Computed values

Compound & Symmetry & Case & Functional & Remark & Result \\
\hline
UInLiBr6 & P-31c, no. 163 & - & r2SCAN+U & - & m(U) 1.98 μB \\
InBiPbCl6 & P-31c, no. 163 & - & r2SCAN+rVV10 & - & energy above the ground-state hull 110 meV atom⁻¹; crystal binding energy relative to isolated atoms 3.01 eV atom⁻¹; calculated density 4.17 g/cm^3; heat of formation with spin-orbit effects included -1.124 eV atom⁻¹ \\
ScxZr1−xIr3B4 (x = 0.75) & P63/m, no. 176 & configurationally random alloy & r2SCAN & - & cell volume per atom 10.8 Å3/atom \\
MgBeSn2As4 & I-4 & at 300 K & r2SCAN+rVV10 & - & a-axis phonon thermal conductivity κph 16 W/(m K); κ_lat (b axis) 16 W/(m K); phonon thermal conductivity parallel to c 15 W/(m K) \\
CuPdW & Cmcm, no. 63 & - & PBEsol & - & ΔEf 0.16 eV atom⁻¹ \\
HoNaFr2Cl6 & Fm-3m, no. 225 & - & HSE06 & 4f levels left out & calculated minimum direct energy gap 6.68 eV; calculated band gap including spin-orbit coupling 6.59 eV; calculated spin-orbit-corrected direct band-gap energy 6.59 eV \\
Li3Ni & P4/mmm, no. 123 & - & HSE06 & doubtful: it relaxed to a cell whose proportions differ from the given one's by over 8% & elastic stiffness constant C13 25.26 GPa; elastic stiffness constant C33 29.06 GPa; elastic stiffness constant C44 13.60 GPa; Poisson's ratio (Voigt–Reuss–Hill average) 0.348; longitudinal acoustic velocity (polycrystalline average) 4.163 km s⁻¹; transverse acoustic velocity vT in polycrystalline form 2.009 km s⁻¹ \\
CaSnP2O8 & C2/m, no. 12 & - & r2SCAN & - & ΔEf -2.55 eV atom⁻¹ \\
BiInSeS2 & P21/m & - & r2SCAN & - & calculated density 5.75 g/cm^3; decomposition energy (negative if stable) 42 meV atom⁻¹; crystal binding energy relative to isolated atoms 3.18 eV atom⁻¹ \\
HfBi2CaO6 & R3, no. 146 & Sn(Bi) center, site 3a at 0 0 0.71, in the growth that favours it most & r2SCAN with HSE06 band edges & - & formation energy in the 0 charge state with the Fermi level at the valence band maximum 2.16 eV; formation energy in the -1 charge state with the Fermi level at the valence band maximum 3.90 eV \\
Ti2Ba3O7 & Fmm2, no. 42 & - & r2SCAN & - & second-order elastic constant C11 219 GPa; second-order elastic constant C12 76.0 GPa; second-order elastic constant C13 9.5 GPa; second-order elastic constant C22 204 GPa; second-order elastic constant C23 74.1 GPa; second-order elastic constant C33 186 GPa \\
Ga2ZnMgSr & I-4m2, no. 119 & - & PBEsol & - & room-temperature resistivity 13.5 uOhm cm \\
BiCa3P & Pnma, no. 62 & free holes & r2SCAN with spin–orbit coupling & The undoped crystal's own electrons and holes change the coefficient by 10 μV/K or more up to 10¹⁸ per cm³ at 900 K, and the second set's often at heavier doping and lower temperature too. Those values hang on the gap, and on giving electrons and holes the same relaxation time. r2SCAN usually makes a gap too narrow & S at carrier concentration 1e+18 cm⁻³ and T = 300 K 397 μV K⁻¹; S at carrier concentration 1e+19 cm⁻³ and T = 300 K 216 μV K⁻¹; S at carrier concentration 1e+20 cm⁻³ and T = 300 K 103 μV K⁻¹; S at carrier concentration 1e+21 cm⁻³ and T = 300 K 31 μV K⁻¹ \\
CdRb4Br6 & R-3c, no. 167 & (01-12) surface, Br-terminated, with 2 Rb beneath, from the bulk band edges & r2SCAN+rVV10 & - & surface electron affinity χ 2.99 eV \\
RbNa2ScBr6 & R3 & - & r2SCAN with spin–orbit coupling & - & r2SCAN band gap with spin-orbit coupling 3.66 eV \\
CuCo2Ge & I4/mmm, no. 139 & - & r2SCAN & - & Co 3d PDOS at EF (states/eV/Co atom) 1.06; Cu 3d PDOS at EF (states/eV/Cu atom) 0.28; Ge 4s PDOS at EF (states/eV/Ge atom) 0.014; Ge 4p PDOS at EF (states/eV/Ge atom) 0.12 \\
Y8Ni2Pd & C2/m & - & r2SCAN & - & average Bader charge of Y 1.05 e; average Bader charge of Ni -2.75 e; average Bader charge of Pd -2.92 e \\
MnPS3 (manganese thiophosphate) & C2/m, no. 12 & - & r2SCAN+rVV10 & - & me* 1.20 m0 \\
ordered MnGa0.5Al0.5 & Pmmm, no. 47 & - & r2SCAN & - & 3d-projected electron count per Mn site in the occupied bands 5.8; Mn 3d-band center vs. EF (occupied states) -2.47 eV; 4s-projected electron count per Ga site in the occupied bands 1.1; Ga 4s-band center vs. EF (occupied states) -7.24 eV; 4p-projected electron count per Ga site in the occupied bands 2.6; Ga 4p-band center vs. EF (occupied states) -3.78 eV \\
InNiRhMg & F-43m, no. 216 & (110) surface, 8.8 Å film & PBEsol & - & electron work function 4.39 eV \\
Pd4Sr3Ge4 & I-43m, no. 217 & - & r2SCAN & - & unscreened free-electron (Drude) plasma energy 3.46 eV; lowest plasmon frequency 12.06 eV; −ε′/ε″ (633 nm) 0.10; opaque-surface solar absorptance α_sol 44 %; luminous transmittance T_lum for a 10 nm thin film 34 %; average interband ε₂ between 800 and 2500 nm 26 \\
MnO5S & C2/c, no. 15 & - & r2SCAN+U & - & principal EFG component Vzz at the Mn site -18.7 ×10²¹ V/m²; ηQ(Mn) 0.05; absolute value of eQV_zz/h at the manganese nucleus 149 MHz; max. NQR freq. (Mn) 44.8 MHz; principal EFG component Vzz at the S site 1.06 ×10²¹ V/m²; ηQ(S) 0.19 \\
amorphous La59Si30Zr11 oxide & - & - & r2SCAN+rVV10 & a learned potential made the glass & mass density (ρ) 5.25 g/cm^3 \\
ScCuS2 & I-42d, no. 122 & +3.38% shear strain between [001] and [110] & PBEsol & - & frequency of the lowest Γ-point optical mode (negative values denote imaginary frequencies) 57.39 1/cm; mean electronic dielectric constant ε∞ 8.701; isotropically averaged refractive index n(λ → ∞) 2.950 \\